Calculated properties

rhombohedral In2PSb (R3m) by PET-OMAD-S (machine-learned potential) -> unit cell volume (hexagonal axes) 357.3 Å³, number of formula units Z 3, volume per atom 29.77 Å³
trigonal BAlN2 (P3m1) by DFT-PBEsol -> unit cell volume (Z = 1) 32.87 Å³
orthorhombic Zn2Cu3Ba (Cmcm) by DFT-r2SCAN -> volume of the unit cell (24 atoms) 436.6 Å³, volume per atom 18.19 Å³
cubic InLu3C (Pm-3m) by WC -> unit cell volume 104.9 Å³, number of formula units Z 1
orthorhombic IrV by r²SCAN0 -> unit cell volume (Z = 4) 108.5 Å³, volume per atom 13.56 Å³
tetragonal Al5Cu4Ni (P4/mmm) by DFT-r2SCAN -> unit cell volume 126.5 Å³, number of formula units Z 1, volume per atom 12.65 Å³
orthorhombic ZnMgSiO4 (Imma) by DFT-PBEsol -> unit cell volume (28 atoms) 267.7 Å³, volume per atom 9.560 Å³
hexagonal Zn2Pt4YCa (P-6m2) by DFT-r2SCAN -> cell volume V 150.1 Å³, number of formula units Z 1, volume per atom 18.77 Å³